Q: What does LDA give for trigonal PbVAsO$_6$(11-20) (space group P312, No. 149) (thickness t = 5.0 Å) (remark: doubtful: it includes the strain energy of another functional's geometry)?
A: The surface energy is 0.6 J/m2.

Task: estimate the r²SCAN+U result for Cs2Cu2NiF6 (space group C2/m).
Answer: energy above hull 150 meV/atom and density 5.14 g/cm³

Q: What does r²SCAN give for spinel CuInSnS$_4$ (space group Imma, No. 74)?
A: The electronic permittivity by r2SCAN is 8.93.

Q: What does r²SCAN give for tetragonal Zr-Nb-Ru compound Zr$_2$NbRu (space group P4/mmm, No. 123)?
A: The elastic constant (C11) is 254 GPa, the elastic constant (C12) is 118 GPa, the elastic constant (C13) is 105 GPa, the elastic constant (C33) is 195 GPa, the elastic constant (C44) is 68.0 GPa and the elastic constant (C66) is 45.0 GPa.

Task: estimate the r²SCAN+rVV10 result for Al(110) deposited on ZnSe(110) (remark: this method failed a lab check: work of separation).
Answer: work of separation 0.755 J/m²

Q: What does HSE06 give for monoclinic C$_6$H$_4$Au$_2$Cl$_6$N$_2$S$_2$ (space group C2/c, No. 15)?
A: The calculated least direct gap is 2.46 eV, the calculated band gap with spin-orbit coupling is 2.50 eV and the calculated least direct gap with spin-orbit coupling is 2.52 eV.

Q: What does r²SCAN give for chalcopyrite AgGaS2 (space group I-42d) (remark: signs depend on the cell's orientation)?
A: The ions' part of the Pockels coefficient (r41) is -1.36 pm/V and the ions' part of the Pockels coefficient (r63) is -1.38 pm/V.

Task: estimate the r²SCAN result for orthorhombic Ca-Mg-Al compound CaMgAl (space group Amm2, No. 38).
Answer: elastic constant (C11) 97.9 GPa, elastic constant (C12) 16.9 GPa, elastic constant (C13) 16.4 GPa, elastic constant (C22) 87.6 GPa, elastic constant (C23) 23.2 GPa and elastic constant (C33) 90.0 GPa

Q: What does r²SCAN+U give for CoIn2GeO6 (space group R3) (at 600 K)?
A: The cubic forces at classical thermal displacements percent of harmonic is 20, the four phonon percent of heat carrying phonons scattering is 8 and the tunnelling percent of conductivity is 11.

Q: What does r²SCAN+rVV10 give for rhombohedral TlGa$_{13}$Te$_{20}$ (thallium gallium telluride) (space group R3, No. 146) (temperature: 300)?
A: The lattice thermal conductivity in its best direction at 300 K by the Boltzmann equation in r2SCAN is 0.83 W/(m K), the mean lattice thermal conductivity with one isotope of each element at 300 K by the Boltzmann equation in r2SCAN is 0.60 W/(m K), the share of the heat-carrying phonons' scattering that is by four-phonon collisions at 300 K by the Boltzmann equation in r2SCAN is 15.2 %, the free path beyond which half of the heat is carried at 300 K by the Boltzmann equation in r2SCAN is 53.1 nm, the lattice thermal conductivity along a at 300 K by the Boltzmann equation in r2SCAN is 0.49 W/(m K) and the lattice thermal conductivity along b at 300 K by the Boltzmann equation in r2SCAN is 0.49 W/(m K).

Task: estimate the PBEsol result for tetragonal La-Ag-Zn compound La$_4$Ag$_3$Zn (space group P4/mmm, No. 123) (at 2 GPa).
Answer: density of states within about 0.2 eV of the Fermi level 1.002 states/eV per atom

Q: What does r²SCAN give for orthorhombic Ba-Pd-Zn compound Ba$_3$Pd$_2$Zn$_2$ (space group Immm, No. 71)?
A: The superconducting gap is 0.077 meV, the London penetration depth is 78 nm, the coherence length is 700 nm, the Sommerfeld coefficient with phonon enhancement is 18 mJ/(K² mol of formula units), the states of both spins at Fermi level is 0.73 per eV per atom and the plasma energy is 3.1 eV.

Task: estimate the r²SCAN result for a (101)-oriented surface of tetragonal Sr$_2$MgRhO$_6$ (strontium magnesium rhodium oxide) (space group I4/m, No. 87) (terminated by a half-occupied layer of Mg over O).
Answer: outer atoms move out from slab middle (Mg) -0.44 Å

Q: What does r²SCAN + spin-orbit coupling give for hole carriers in monoclinic tin thiohypodiphosphate (space group P2$_1$/c, No. 14)?
A: The Seebeck coefficient at 300 K (doping 1e+18 per cm³) is 596 μV/K, the Seebeck coefficient at 300 K (doping 1e+19 per cm³) is 398 μV/K, the Seebeck coefficient at 300 K (doping 1e+20 per cm³) is 205 μV/K and the Seebeck coefficient at 300 K (doping 1e+21 per cm³) is 65 μV/K.

Task: estimate the r²SCAN+rVV10 result for trigonal Gd$_2$NBr$_2$ (space group P-3m1, No. 164).
Answer: site moments (Gd) 7.02 μB and site moments (N) -0.15 μB

Q: What does r²SCAN+rVV10 give for tetragonal MgCd$_2$ZnTe$_4$ (magnesium cadmium zinc telluride) (space group I-4, No. 82)?
A: The mean electron effective mass is 0.14 m_e.